Ta3NbS8 (R-3m) was studied in r2SCAN+rVV10, where its average Bader charge of Ta equals 1.98 e, its average Bader charge of Nb equals 1.80 e and its average Bader charge of S equals -0.97 e. KNaAg2Se2 (P-3m1) was studied in r2SCAN+rVV10, where its average Bader charge of K equals 0.80 e, its average Bader charge of Na equals 0.85 e, its average Bader charge of Ag equals 0.13 e and its average Bader charge of Se equals -0.95 e. ScCo2Ge2 (I4/mmm) was studied in r2SCAN, where its average Bader charge of Sc equals 1.62 e, its average Bader charge of Co equals -0.28 e and its average Bader charge of Ge equals -0.53 e. TiMo(PO4)3 (R3c) was studied in r2SCAN+U, where its average Bader charge of Ti equals 2.54 e, its average Bader charge of Mo equals 2.85 e, its average Bader charge of P equals 3.92 e and its average Bader charge of O equals -1.43 e. Na2Lu(CO3)2F (C2/c) was studied in r2SCAN, where its average Bader charge of Na equals 0.90 e, its average Bader charge of Lu equals 2.30 e, its average Bader charge of C equals 2.35 e, its average Bader charge of O equals -1.33 e and its average Bader charge of F equals -0.82 e. Within r2SCAN, Li2IrCuH6 (P-3m1) is found to have an average Bader charge of Li of 0.90 e, an average Bader charge of Ir of -0.21 e, an average Bader charge of Cu of 0.41 e and an average Bader charge of H of -0.33 e. Within r2SCAN, Rh2S3 (R-3) is found to have an average Bader charge of Rh of 0.62 e and an average Bader charge of S of -0.41 e. Ba2Ga7Al (P-4m2) was studied in r2SCAN, where its average Bader charge of Ba equals 1.20 e, its average Bader charge of Ga equals -0.45 e and its average Bader charge of Al equals 0.74 e. SrZnAl3 (I4mm) was studied in r2SCAN, where its average Bader charge of Sr equals 1.32 e, its average Bader charge of Zn equals -1.43 e and its average Bader charge of Al equals 0.04 e. BaMg2Cl6 (P-31m) was studied in r2SCAN+rVV10, where its average Bader charge of Ba equals 1.66 e, its average Bader charge of Mg equals 1.74 e and its average Bader charge of Cl equals -0.86 e. K2MgPt2O6 (C2/m) was studied in r2SCAN, where its average Bader charge of K equals 0.85 e, its average Bader charge of Mg equals 1.75 e, its average Bader charge of Pt equals 1.52 e and its average Bader charge of O equals -1.08 e. Within r2SCAN, CaFeCoSi2 (I-4m2) is found to have an average Bader charge of Ca of 1.38 e, an average Bader charge of Fe of -0.27 e, an average Bader charge of Co of -0.57 e and an average Bader charge of Si of -0.27 e. Nb2Mn3Ir (P63/mmc) was studied in r2SCAN, where its average Bader charge of Nb equals 0.90 e, its average Bader charge of Mn equals 0.03 e and its average Bader charge of Ir equals -1.88 e. Within r2SCAN, delta-TaN (Fm-3m) is found to have an average Bader charge of Ta of 1.95 e and an average Bader charge of N of -1.95 e. Ti5TaIr6 (Immm) was studied in r2SCAN, where its average Bader charge of Ti equals 1.53 e, its average Bader charge of Ta equals 1.09 e and its average Bader charge of Ir equals -1.46 e. K3IrCl6 (P21/c) was studied in r2SCAN+rVV10, where its average Bader charge of K equals 0.86 e, its average Bader charge of Ir equals 1.05 e and its average Bader charge of Cl equals -0.61 e. LiCm2IrO6 (P21/c) was studied in r2SCAN, where its average Bader charge of Li equals 0.90 e, its ⟨q_Bader⟩(Cm) equals 2.16 e, its average Bader charge of Ir equals 1.90 e and its average Bader charge of O equals -1.19 e. CaPdAs (Pnma) was studied in r2SCAN, where its average Bader charge of Ca equals 1.45 e, its average Bader charge of Pd equals -0.59 e and its average Bader charge of As equals -0.86 e. Within r2SCAN, CrNiPt6 (P4/mmm) is found to have an average Bader charge of Cr of 1.21 e, an average Bader charge of Ni of 0.53 e and an average Bader charge of Pt of -0.29 e. Ca2AuGe (P21/m) was studied in r2SCAN, where its average Bader charge of Ca equals 1.39 e, its average Bader charge of Au equals -1.47 e and its average Bader charge of Ge equals -1.31 e. Within r2SCAN, PtZnIn (F-43m) is found to have an average Bader charge of Pt of -1.24 e, an average Bader charge of Zn of 0.47 e and an average Bader charge of In of 0.77 e. Within r2SCAN, MgRuGa (Pmmm) is found to have an average Bader charge of Mg of 1.50 e, an average Bader charge of Ru of -1.58 e and an average Bader charge of Ga of 0.08 e. BaAg2BiSb (P4/nmm) was studied in r2SCAN+rVV10, where its average Bader charge of Ba equals 1.32 e, its average Bader charge of Ag equals -0.25 e, its average Bader charge of Bi equals -0.22 e and its average Bader charge of Sb equals -0.61 e. Ti2Bi (I4/mmm) was studied in r2SCAN, where its average Bader charge of Ti equals 0.68 e and its average Bader charge of Bi equals -1.37 e.